Computed values

Crystal; Space group; Functional; Result
tetragonal LaAgS; No. 129; DFT (PBEsol); "cell volume V 152.1 Å³; number of atoms in the cell 6"
monoclinic Ta6Ni7Ir2Pt5; No. 8; r2SCAN meta-GGA; unit-cell volume (Z = 2) 566.8 Å³
orthorhombic P2SSe2; No. 71; r2SCAN meta-GGA; "cell volume V 193.5 Å³; number of formula units Z 2"
monoclinic Ag8Hg3PtGe4Te8S8; No. 5; r2SCAN meta-GGA; "unit cell volume 1707 Å³; number of formula units Z 2; volume per atom 26.67 Å³"
Gd3GaBr3; Pm-3m; r2SCAN meta-GGA; volume of the conventional unit cell (Z = 1) 200.8 Å³
Heusler ZrCu2Al; Fm-3m; DFT (PBE); "unit cell volume 244.4 Å³; number of formula units Z 4"
monoclinic YInF4; No. 15; PET-MAD-S 1.6 (machine-learned potential); "unit cell volume (Z = 4) 443.6 Å³; volume per atom 18.48 Å³"
orthorhombic Ca2MnAs2; No. 72; r2SCAN meta-GGA; "unit-cell volume (20 atoms) 480.4 Å³; volume per atom 24.02 Å³"
AgAuBi2; Immm; MACE-MPA-0 (machine-learned potential); "unit cell volume (8 atoms) 211.1 Å³; volume per atom 26.39 Å³"
monoclinic MnGaF5; No. 15; r2SCAN+U+rVV10; "conventional cell volume 352.5 Å³; number of atoms in the cell 28; volume per atom 12.59 Å³"
monoclinic RbIn3Ga2Te8; No. 12; r2SCAN+rVV10; conventional cell volume (28 atoms) 931.6 Å³
tetragonal VCoGe; No. 129; DFT (PBEsol); unit-cell volume (Z = 2) 84.75 Å³